Simulation summary

According to r2SCAN, HfSiO4 with a Ca overlayer (remark: a learned potential made the glass) has a work function Φ of the detached electrode of 2.742 eV.
According to r2SCAN, crystalline MoTiN2 on amorphous Al2O3 with 4.5 O/nm² between them (remark: a learned potential made the glass) has a work function Φ of the detached electrode of 5.772 eV.
According to r2SCAN, ZrO2 with a CrTc overlayer (remark: a learned potential made the glass) has a work function Φ of the detached electrode of 4.201 eV and an unrelaxed work of adhesion of 2.792 J/m².
According to r2SCAN, YZn on amorphous HfO2 (remark: a learned potential made the glass) has a work function Φ of the detached electrode of 2.97 eV and an unrelaxed work of adhesion of 3.13 J/m².
According to r2SCAN, HfO2 with a crystalline Nb3TiN4 overlayer, with 2 O/nm² at the interface (remark: a learned potential made the glass) has a work function Φ of the detached electrode of 5.132 eV and an unrelaxed work of adhesion of 4.065 J/m².
According to r2SCAN, crystalline Ti3WN4 on amorphous Al2O3 with 2 O/nm² between them (remark: a learned potential made the glass) has a work function Φ of the detached electrode of 4.702 eV and an unrelaxed work of adhesion of 2.846 J/m².
At the r2SCAN level, ZrO2 with a Nb3Pt overlayer (remark: a learned potential made the glass) shows a work function Φ of the detached electrode of 3.99 eV and an unrelaxed work of adhesion of 3.26 J/m².
At the r2SCAN level, HfSiO4 with an Ag3In overlayer (remark: a learned potential made the glass) shows a work function Φ of the detached electrode of 4.090 eV and an unrelaxed work of adhesion of 0.266 J/m².